r2SCAN+rVV10 gives MnAl2Te4 (manganese aluminum telluride) (Fd-3m) an energy above hull of 61 meV/atom, a cohesive energy of 3.48 eV/atom, a density of 5.26 g/cm³ and a formation energy with spin-orbit coupling of -0.479 eV/atom.
r2SCAN meta-GGA predicts that Rb3AcU2O9 (rubidium actinium uranium oxide) (P-3m1) has an energy above hull of 23 meV/atom, a cohesive energy of 5.87 eV/atom, a density of 6.94 g/cm³ and a formation energy with spin-orbit coupling of -3.084 eV/atom.
r2SCAN+rVV10 gives C8H7BaNO5 (P-1) an energy above hull of 126 meV/atom, a cohesive energy of 5.31 eV/atom and a density of 2.52 g/cm³.
r2SCAN+rVV10 predicts that claudetite (arsenic trioxide) (P2_1/c) has an energy above hull of 0.0 meV/atom, a cohesive energy of 4.23 eV/atom and a density of 4.29 g/cm³. In experiments on it, the cohesive energy is 4.1007 eV per atom (claudetite, 0 K) and the density is 4020 kg/m³, or 4.02 g/cm³ (monoclinic (claudetite II)).
r2SCAN+rVV10 predicts that Rb2Ga2Se3 (rubidium gallium selenide) (C2/m) has an energy above hull of 11 meV/atom, a cohesive energy of 3.33 eV/atom and a density of 4.41 g/cm³.
r2SCAN+U+rVV10 gives NaLi2VBr6 (sodium lithium vanadium bromide) (R3) an energy above hull of 32 meV/atom and a density of 3.85 g/cm³.
r2SCAN+rVV10 gives ordered CaAs0.5P0.5 (P-6m2) an energy above hull of 34 meV/atom, a cohesive energy of 4.02 eV/atom and a density of 3.09 g/cm³.
r2SCAN+rVV10 gives CsBrF (I4/mmm) an energy above hull of 0.0 meV/atom, a cohesive energy of 3.05 eV/atom and a density of 4.31 g/cm³.
r2SCAN+rVV10 gives C10H10Br2N2O3 (P-1) an energy above hull of 294 meV/atom, a cohesive energy of 4.75 eV/atom and a density of 2.10 g/cm³.
r2SCAN meta-GGA gives Cs2TiGe3O9 (P63/m) an energy above hull of 0.0 meV/atom, a cohesive energy of 5.11 eV/atom and a density of 4.77 g/cm³.
r2SCAN meta-GGA gives Cu3SnP7 (P21/m) an energy above hull of 18 meV/atom, a cohesive energy of 3.67 eV/atom, a density of 4.50 g/cm³ and a formation energy with spin-orbit coupling of -0.153 eV/atom.
r2SCAN+rVV10 gives Cs3ScPu2Se6 (cesium scandium plutonium selenide) (C2/m) an energy above hull of 12 meV/atom, a cohesive energy of 4.35 eV/atom, a density of 6.07 g/cm³ and a formation energy with spin-orbit coupling of -1.819 eV/atom.
r2SCAN+rVV10 gives Cs2Yb2BiP (P4mm) an energy above hull of 111 meV/atom, a cohesive energy of 2.92 eV/atom, a density of 6.18 g/cm³ and a formation energy with spin-orbit coupling of -0.868 eV/atom.
r2SCAN+U predicts that Fe9Al15O32 (iron aluminum oxide) (C2) has an energy above hull of 5 meV/atom and a density of 4.31 g/cm³.
r2SCAN meta-GGA gives alpha-gallium oxide (R-3c) an energy above hull of 18 meV/atom, a cohesive energy of 4.91 eV/atom and a density of 6.46 g/cm³. Experimentally, Ga2O3 (R-3c) has a density of 6.44 g/cm³ (corundum, calculated from unit cell). Experimentally, Ga2O3 (C2/m) has a cohesive energy of 4.94 eV per atom (heats of formation).
r2SCAN+rVV10 gives CuScSnTe3 (copper scandium tin telluride) (C2/m) an energy above hull of 102 meV/atom, a cohesive energy of 3.83 eV/atom, a density of 6.25 g/cm³ and a formation energy with spin-orbit coupling of -0.601 eV/atom.
r2SCAN+rVV10 predicts that Bi4SnTe7 (P-3m1) has an energy above hull of 1 meV/atom, a cohesive energy of 2.87 eV/atom, a density of 7.42 g/cm³ and a formation energy with spin-orbit coupling of -0.207 eV/atom. As measured, Bi4SnTe7 (P-3m1) has a formation enthalpy of -255.8 kJ/mol, or -0.2209 eV/atom (298 K, EMF).
r2SCAN+U predicts that Pb2ZnNpO6 (lead zinc neptunium oxide) (P2_1/c) has an energy above hull of 52 meV/atom and a density of 9.66 g/cm³.
r2SCAN meta-GGA gives GaSb4F13 (I-4) an energy above hull of 99 meV/atom, a cohesive energy of 3.74 eV/atom, a density of 4.61 g/cm³ and a formation energy with spin-orbit coupling of -2.374 eV/atom.
r2SCAN meta-GGA predicts that Hf(O2)(SO4) (Pnma) has an energy above hull of 98 meV/atom, a cohesive energy of 5.33 eV/atom, a density of 4.68 g/cm³ and a formation energy with spin-orbit coupling of -2.029 eV/atom.
r2SCAN+U+rVV10 predicts that Tl3AgMn2Cl8 (thallium silver manganese chloride) (P-3m1) has an energy above hull of 90 meV/atom, a density of 4.69 g/cm³ and a formation energy with spin-orbit coupling of -1.180 eV/atom.
r2SCAN+rVV10 gives Na2Ca3PaTe6 (sodium calcium protactinium telluride) (C2/m) an energy above hull of 9 meV/atom, a cohesive energy of 4.10 eV/atom, a density of 5.05 g/cm³ and a formation energy with spin-orbit coupling of -1.529 eV/atom.
r2SCAN meta-GGA predicts that KOCN (potassium cyanate) (R3m) has an energy above hull of 64 meV/atom, a cohesive energy of 5.10 eV/atom and a density of 1.70 g/cm³.
r2SCAN+rVV10 gives C32H30O8S2 (P-1) an energy above hull of 148 meV/atom, a cohesive energy of 5.07 eV/atom and a density of 1.50 g/cm³.
r2SCAN+rVV10 predicts that Cs2CuCl3 (cesium copper chloride) (C2/c) has an energy above hull of 17 meV/atom, a cohesive energy of 3.38 eV/atom and a density of 3.81 g/cm³.
r2SCAN+U predicts that Ce(HCO2)3 (cerium formate) (R3m) has an energy above hull of 121 meV/atom and a density of 3.36 g/cm³.
r2SCAN meta-GGA gives SrYAuS3 (strontium yttrium gold sulfide) (P2_1/m) an energy above hull of 86 meV/atom, a cohesive energy of 4.82 eV/atom, a density of 5.51 g/cm³ and a formation energy with spin-orbit coupling of -1.786 eV/atom.
r2SCAN+rVV10 predicts that C16H24B2P2 (P-1) has an energy above hull of 151 meV/atom, a cohesive energy of 4.59 eV/atom and a density of 1.22 g/cm³.
r2SCAN meta-GGA gives Sr2CrO5 (strontium chromium oxide) (C2/m) an energy above hull of 61 meV/atom, a cohesive energy of 5.26 eV/atom and a density of 3.95 g/cm³.
r2SCAN meta-GGA gives NaY2RuO6 (sodium yttrium ruthenium oxide) (P2_1/c) an energy above hull of 12 meV/atom, a cohesive energy of 5.92 eV/atom and a density of 5.45 g/cm³.
r2SCAN meta-GGA predicts that LaV3O9 (P21/m) has an energy above hull of 15 meV/atom, a cohesive energy of 6.18 eV/atom and a density of 4.19 g/cm³.
r2SCAN meta-GGA gives Cs2PuB2O7 (C2/c) an energy above hull of 0.0 meV/atom, a cohesive energy of 5.67 eV/atom, a density of 5.13 g/cm³ and a formation energy with spin-orbit coupling of -2.625 eV/atom.